Calculated properties

formula & symmetry & method & remark & result \\
\hline
SrMgSn & Pnma & r2SCAN meta-GGA & - & cell volume (Z = 4) 355.0 Å³ \\
Cr4RhIr & F-43m & r2SCAN meta-GGA & - & cell volume (Z = 4) 291.4 Å³ \\
Cd$_5$Zn$_3$Te$_8$ & Cm & DFT (PBE) & - & cell volume 1065 Å³; number of formula units Z 2; volume per atom 33.28 Å³ \\
KCuS & Pnma & r2SCAN meta-GGA & - & cell volume 352.8 Å³; number of formula units Z 4 \\
K2Sc6S9 & P-31m & r2SCAN meta-GGA & - & cell volume 378.9 Å³; number of formula units Z 1 \\
GaAlO3 & R32 & MACE-MPA-0+D3(BJ) (machine-learned potential) & - & cell volume (hexagonal axes, Z = 6) 275.2 Å³ \\
Fe3Si & Fm-3m & HSE06 hybrid DFT & doubtful & cell volume 190.6 Å³; number of atoms in the cell 16; volume per atom 11.91 Å³ \\
Ba$_3$LaZn$_4$ & P4/mmm & r2SCAN meta-GGA & - & cell volume 254.1 Å³; number of formula units Z 1; volume per atom 31.76 Å³ \\
Ti$_2$TaNbCo$_4$Al$_4$ & Cm & r2SCAN meta-GGA & - & cell volume (24 atoms) 330.6 Å³ \\
BeCu$_2$GeTe$_3$Se & P1 & r2SCAN meta-GGA & - & cell volume 193.7 Å³; number of atoms in the cell 8; volume per atom 24.21 Å³ \\
Rb4H2O2BrCl & Pm & r2SCAN meta-GGA & - & cell volume 253.3 Å³; number of formula units Z 1 \\
Ge$_3$P$_4$ & P31c & N12 & - & cell volume 600.2 Å³; number of atoms in the cell 28 \\
Ge$_3$SiO$_8$ & C2/m & DFT (PBEsol) & - & cell volume 216.6 Å³; number of atoms in the cell 24 \\
RuWP$_2$ & P6$_3$/mmc & PET-OMat-S (machine-learned potential) & - & cell volume 115.4 Å³; number of atoms in the cell 8 \\
Pb8S3Se4Te & R3m & r2SCAN meta-GGA & - & cell volume (hexagonal axes) 1392 Å³; number of atoms in the cell 48 \\
K$_2$CoSnO$_4$ & I$\bar{4}$ & r²SCAN+U & - & cell volume 263.0 Å³; number of atoms in the cell 16 \\
Ca$_4$Mg$_2$N$_3$ & P$\bar{3}$m1 & r2SCAN meta-GGA & - & cell volume 174.5 Å³; number of atoms in the cell 9 \\
Sm$_2$MgSi$_2$ & P4/mbm & r2SCAN meta-GGA & - & cell volume (10 atoms) 229.9 Å³; volume per atom 22.99 Å³ \\
Cs$_2$CaMgF$_6$ & P6$_3$/mmc & r²SCAN0 & - & cell volume (40 atoms) 674.4 Å³ \\
KLuW2O8 & C2/c & r²SCAN0 & - & cell volume 608.6 Å³; number of formula units Z 4 \\
Be$_2$SiO$_4$ (beryllium silicate) & I$\bar{4}$ & r2SCAN meta-GGA & - & cell volume (Z = 2) 119.3 Å³; volume per atom 8.520 Å³ \\
LuAuO$_2$ & P6$_3$/mmc & r²SCAN+rVV10 & - & cell volume 123.4 Å³; number of formula units Z 2 \\
TlSb$_3$S$_5$ & P2$_1$/c & r²SCAN+rVV10 & - & cell volume 928.1 Å³; number of atoms in the cell 36; volume per atom 25.78 Å³ \\
TaNbO$_5$ & Pnma & r²SCAN+rVV10 & - & cell volume (Z = 4) 497.0 Å³ \\
ScTaAu8 & P4/m & BLYP & - & cell volume (Z = 1) 190.9 Å³ \\
ZnAl & R$\bar{3}$m & SevenNet-l3i5 (machine-learned potential) & doubtful: it relaxed to a cell whose proportions differ from the given one's by over 8% & cell volume (hexagonal axes, Z = 3) 95.36 Å³; volume per atom 15.89 Å³ \\
Cu (copper) & Fm$\bar{3}$m & DFT (PBEsol) & - & cell volume 45.21 Å³; number of atoms in the cell 4; volume per atom 11.30 Å³ \\
MgHf5 & P-62m & r2SCAN meta-GGA & - & cell volume 131.9 Å³; number of formula units Z 1; volume per atom 21.98 Å³ \\
HfVCr4 & F-43m & r2SCAN meta-GGA & - & cell volume (24 atoms) 324.0 Å³; volume per atom 13.50 Å³ \\
ScVSi$_2$S$_2$ & P4mm & SevenNet-l3i5 (machine-learned potential) & - & cell volume 96.92 Å³; number of formula units Z 1 \\
K$_2$LiGeBr$_5$ & Cmc2$_1$ & r²SCAN+rVV10 & - & cell volume (36 atoms) 1057 Å³ \\
Sc$_6$Fe$_2$In & Immm & r2SCAN meta-GGA & - & cell volume (Z = 4) 756.7 Å³; volume per atom 21.02 Å³ \\